1. full-Heusler MgPd₂Sb: r²SCAN N_4d(E_F) of Pd in states/(eV·Pd atom) 0.20, N_5s(E_F) of Sb in states/(eV·Sb atom) 0.067, N_5p(E_F) of Sb in states/(eV·Sb atom) 0.48
2. Mn₃P₂Rh (Pmc2₁): r²SCAN N_3d(E_F) of Mn in states/(eV·Mn atom) 0.51, N_4d(E_F) of Rh in states/(eV·Rh atom) 0.52, N_3p(E_F) of P in states/(eV·P atom) 0.21
3. TaCoB (Pmmn): r²SCAN N_5d(E_F) of Ta in states/(eV·Ta atom) 0.28, N_3d(E_F) of Co in states/(eV·Co atom) 0.43, N_2p(E_F) of B in states/(eV·B atom) 0.11
4. Mg4Au3Zn (P4/mmm): r²SCAN N_5d(E_F) of Au in states/(eV·Au atom) 0.045, N_3d(E_F) of Zn in states/(eV·Zn atom) 0.004
5. Sc2Pt4Si3 (Cmce): r²SCAN N_3d(E_F) of Sc in states/(eV·Sc atom) 0.55, N_5d(E_F) of Pt in states/(eV·Pt atom) 0.14, N_3p(E_F) of Si in states/(eV·Si atom) 0.21
6. Hf₃ScTe₈ (R3̄m): r²SCAN+rVV10 N_3d(E_F) of Sc in states/(eV·Sc atom) 0.089, N_5d(E_F) of Hf in states/(eV·Hf atom) 0.11, N_5s(E_F) of Te in states/(eV·Te atom) 0.003, N_5p(E_F) of Te in states/(eV·Te atom) 0.27
7. CoMn₆Ni (P4/mmm): r²SCAN N_3d(E_F) of Mn in states/(eV·Mn atom) 0.34, N_3d(E_F) of Co in states/(eV·Co atom) 0.19, N_3d(E_F) of Ni in states/(eV·Ni atom) 0.18
8. AgLa₂Pt₃Zn₄ (P4̄m2): r²SCAN N_5d(E_F) of La in states/(eV·La atom) 0.93, N_4f(E_F) of La in states/(eV·La atom) 0.12, N_5d(E_F) of Pt in states/(eV·Pt atom) 0.24, N_4d(E_F) of Ag in states/(eV·Ag atom) 0.075, N_3d(E_F) of Zn in states/(eV·Zn atom) 0.010
9. Al₆Rh₅ (Immm): r²SCAN N_4d(E_F) of Rh in states/(eV·Rh atom) 0.31, N_3p(E_F) of Al in states/(eV·Al atom) 0.22
10. CsRb2Pa3S8 (Cm): r²SCAN+rVV10 N_6d(E_F) of Pa in states/(eV·Pa atom) 0.11, N_5f(E_F) of Pa in states/(eV·Pa atom) 1.59, N_3p(E_F) of S in states/(eV·S atom) 0.019
11. BMg₂Pd₆ (P4/mmm): r²SCAN N_4d(E_F) of Pd in states/(eV·Pd atom) 0.17, N_2p(E_F) of B in states/(eV·B atom) 0.20
12. CrFe4Pd (F-43m): r²SCAN N_3d(E_F) of Cr in states/(eV·Cr atom) 0.40, N_3d(E_F) of Fe in states/(eV·Fe atom) 0.52, N_4d(E_F) of Pd in states/(eV·Pd atom) 0.22
13. Ni₁₀Zr₇ (Cmce): r²SCAN N_4d(E_F) of Zr in states/(eV·Zr atom) 0.81, N_3d(E_F) of Ni in states/(eV·Ni atom) 0.36
14. Sb₂TiZr (P2₁): r²SCAN N_4d(E_F) of Zr in states/(eV·Zr atom) 0.60, N_3d(E_F) of Ti in states/(eV·Ti atom) 1.02, N_5s(E_F) of Sb in states/(eV·Sb atom) 0.013, N_5p(E_F) of Sb in states/(eV·Sb atom) 0.11
15. In₃La₁₂Sn (P4/mmm): r²SCAN N_5d(E_F) of La in states/(eV·La atom) 1.20, N_4f(E_F) of La in states/(eV·La atom) 0.12, N_5s(E_F) of In in states/(eV·In atom) 0.009, N_5p(E_F) of In in states/(eV·In atom) 0.55, N_5s(E_F) of Sn in states/(eV·Sn atom) 0.008, N_5p(E_F) of Sn in states/(eV·Sn atom) 0.18
16. La2PtAu3Zn4 (P-4m2): r²SCAN N_5d(E_F) of La in states/(eV·La atom) 1.21, N_4f(E_F) of La in states/(eV·La atom) 0.12, N_5d(E_F) of Pt in states/(eV·Pt atom) 0.22, N_5d(E_F) of Au in states/(eV·Au atom) 0.062, N_3d(E_F) of Zn in states/(eV·Zn atom) 0.008